monoclinic MgNi₂TeO₆ (P2₁/c, no. 14) | r2SCAN+U | 3d orbital population per Ni atom (occupied states) 8.2 | occupied Ni 3d band center relative to the valence band maximum -2.51 eV | 5s orbital population per Te atom (occupied states) 0.7 | occupied Te 5s band center relative to the valence band maximum -9.67 eV | 5p orbital population per Te atom (occupied states) 1.2 | occupied Te 5p band center relative to the valence band maximum -5.70 eV
Mo3RuB3 (Cmcm) | DFT (r2SCAN) | 4d orbital population per Mo atom (occupied states) 5.1 | barycentre of the filled part of the Mo 4d band referenced to the Fermi energy -3.46 eV | 4d orbital population per Ru atom (occupied states) 7.1 | barycentre of the filled part of the Ru 4d band referenced to the Fermi energy -3.63 eV | 2p orbital population per B atom (occupied states) 2.4 | barycentre of the filled part of the B 2p band referenced to the Fermi energy -5.04 eV
orthorhombic Ba₂PtBi₃ (Fmmm, no. 69) | r2SCAN+rVV10 | 6p orbital population per Bi atom (occupied states) 3.8 | barycentre of the filled part of the Bi 6p band referenced to the Fermi energy -2.34 eV
tetragonal Pb₂OF₂ (P4₂/nmc, no. 137) | DFT (r2SCAN) | 2p orbital population per F atom (occupied states) 5.6 | occupied F 2p band center relative to the valence band maximum -3.15 eV
rhombohedral RaIrF₆ (R3̄, no. 148) | DFT (r2SCAN) | 5d orbital population per Ir atom (occupied states) 6.4 | occupied Ir 5d band center relative to the valence band maximum -3.22 eV | 2p orbital population per F atom (occupied states) 5.6 | occupied F 2p band center relative to the valence band maximum -4.47 eV
Cs2NiFe(CN)6 (Fm-3m) | DFT (r2SCAN) | 5p orbital population per Cs atom (occupied states) 6.0 | occupied Cs 5p band center relative to the valence band maximum -7.70 eV | 3d orbital population per Ni atom (occupied states) 8.2 | occupied Ni 3d band center relative to the valence band maximum -1.87 eV | 3d orbital population per Fe atom (occupied states) 6.8 | occupied Fe 3d band center relative to the valence band maximum -1.45 eV
monoclinic NbPd₈Cu₂ (C2/m, no. 12) | DFT (r2SCAN) | 4d orbital population per Nb atom (occupied states) 3.8 | barycentre of the filled part of the Nb 4d band referenced to the Fermi energy -3.43 eV | 4d orbital population per Pd atom (occupied states) 9.3 | barycentre of the filled part of the Pd 4d band referenced to the Fermi energy -2.95 eV | 3d orbital population per Cu atom (occupied states) 9.8 | barycentre of the filled part of the Cu 3d band referenced to the Fermi energy -2.24 eV
PtGaSb (F-43m) | DFT (r2SCAN) | 5d orbital population per Pt atom (occupied states) 9.0 | barycentre of the filled part of the Pt 5d band referenced to the Fermi energy -4.37 eV | 4s orbital population per Ga atom (occupied states) 1.3 | barycentre of the filled part of the Ga 4s band referenced to the Fermi energy -6.58 eV | 4p orbital population per Ga atom (occupied states) 2.0 | barycentre of the filled part of the Ga 4p band referenced to the Fermi energy -4.67 eV
Pt2Bi (C2/m) | DFT (r2SCAN) | 5d orbital population per Pt atom (occupied states) 9.0 | barycentre of the filled part of the Pt 5d band referenced to the Fermi energy -3.17 eV | 6s orbital population per Bi atom (occupied states) 1.9 | barycentre of the filled part of the Bi 6s band referenced to the Fermi energy -11.12 eV | 6p orbital population per Bi atom (occupied states) 3.0 | barycentre of the filled part of the Bi 6p band referenced to the Fermi energy -3.84 eV
monoclinic Ba₂Fe₂Ge₂N (C2/m, no. 12) | DFT (r2SCAN) | 4p orbital population per Ge atom (occupied states) 3.5 | barycentre of the filled part of the Ge 4p band referenced to the Fermi energy -2.12 eV | 2p orbital population per N atom (occupied states) 4.3 | barycentre of the filled part of the N 2p band referenced to the Fermi energy -3.88 eV
triclinic H₃TeSBr₃ (P1, no. 1) | r2SCAN+rVV10 | 1s orbital population per H atom (occupied states) 0.6 | occupied H 1s band center relative to the valence band maximum -7.14 eV | 5s orbital population per Te atom (occupied states) 2.0 | occupied Te 5s band center relative to the valence band maximum -10.57 eV | 5p orbital population per Te atom (occupied states) 3.5 | occupied Te 5p band center relative to the valence band maximum -2.83 eV
orthorhombic AgScSnSeS₂ (Cmcm, no. 63) | DFT (r2SCAN) | 4p orbital population per Se atom (occupied states) 4.6 | occupied Se 4p band center relative to the valence band maximum -3.23 eV | 3p orbital population per S atom (occupied states) 4.8 | occupied S 3p band center relative to the valence band maximum -2.40 eV
Zr4BiAsP2 (P-6m2) | DFT (r2SCAN) | 4d orbital population per Zr atom (occupied states) 3.1 | barycentre of the filled part of the Zr 4d band referenced to the Fermi energy -2.80 eV | 6s orbital population per Bi atom (occupied states) 1.6 | barycentre of the filled part of the Bi 6s band referenced to the Fermi energy -11.20 eV | 6p orbital population per Bi atom (occupied states) 3.6 | barycentre of the filled part of the Bi 6p band referenced to the Fermi energy -2.80 eV
HfZrGa6 (P4/mmm) | DFT (r2SCAN) | 4p orbital population per Ga atom (occupied states) 2.0 | barycentre of the filled part of the Ga 4p band referenced to the Fermi energy -4.37 eV
tetragonal Rh₂FeAl (P4/mmm, no. 123) | DFT (r2SCAN) | 4d orbital population per Rh atom (occupied states) 8.5 | barycentre of the filled part of the Rh 4d band referenced to the Fermi energy -3.40 eV | 3d orbital population per Fe atom (occupied states) 6.4 | barycentre of the filled part of the Fe 3d band referenced to the Fermi energy -4.12 eV | 3p orbital population per Al atom (occupied states) 2.2 | barycentre of the filled part of the Al 3p band referenced to the Fermi energy -4.53 eV
orthorhombic C₈H₄CuN₂O₄ (Pnma, no. 62) | r2SCAN+rVV10 | 2p orbital population per N atom (occupied states) 3.2 | occupied N 2p band center relative to the valence band maximum -6.16 eV | 1s orbital population per H atom (occupied states) 0.6 | occupied H 1s band center relative to the valence band maximum -7.33 eV